DFT results

r2SCAN meta-GGA run on orthorhombic V2MoB4 (Immm) finished: states at the Fermi level per eV per atom of its element (V 3d) = 0.83, states at the Fermi level per eV per atom of its element (Mo 4d) = 0.59, states at the Fermi level per eV per atom of its element (B 2p) = 0.071
r²SCAN+rVV10 run on GeS/PdS2 vdW heterojunction finished: binding energy = 18.44 meV/Å², spacing = 3.087 Å, interface dipole = -0.016 eV
r²SCAN0 run on PbO-type FeTe finished: calculated band gap = 3.19 eV
r²SCAN+rVV10 with HSE06 band edges run on cubic GaP (110)/cubic TaRuSb (110) interface finished: valence offset (film less substrate) = -0.24 eV, conduction offset (film less substrate) = 0.72 eV
B3LYP run on rhombohedral KIO3 (remark: of the electrons alone, at long wavelengths) finished: refractive index = 1.71, birefringence = 0.115; vs experimental value: KIO3 (monoclinic): refractive index 1.832 (single crystal, at 589 nm, greatest principal value)
r2SCAN meta-GGA run on cubic Ag7Se (Fm-3m) finished: plasma frequency = 5.04 eV, rms Fermi velocity = 9.00 ×10⁵ m/s, resistivity times mean free path = 18.1 ×10⁻¹⁶ Ω m²
r2SCAN meta-GGA run on TaGe (P213) finished: electron phonon coupling lambda = 0.33, three lowest branches share of lambda = 25 %, superconducting temperature = 0.00 K, superconducting temperature anisotropic = 0.00 K, Sommerfeld coefficient with phonon enhancement = 1.9 mJ/(K² mol of formula units), states of both spins at Fermi level = 0.30 per eV per atom
r²SCAN+rVV10 run on AlSbO4 (I41md) finished: density = 5.80 g/cm³, energy above competing phases = -110 meV/atom, cohesive energy = 5.37 eV/atom
HSE06 hybrid DFT run on monoclinic Sr3CaTi4O12 (Pm) finished: magnetic moment = 0.00 μB per atom
r²SCAN+rVV10 run on cubic Sr4P2Se (Fd-3m), single P ↔ Se site swap, charge: 0 finished: energy to exchange two nearby atoms = 0.57 eV
G0W0 from HSE06 run on monoclinic CuMgNiO3 (Cm), start: HSE06 finished: least direct gap within one spin by G0W0 from HSE06 = 3.75 eV, splitting of the valence edge between the spins by G0W0 from HSE06 = 0.17 eV
r²SCAN+rVV10 run on germanium-tellurium-selenium glass (40 at.% Ge, 22 at.% Te and 38 at.% Se) (remark: a learned potential made the glass; this method failed its lab check; its conductivities tend to be low) finished: Allen-Feldman thermal conductivity (600 K) = 0.157 W/(m K)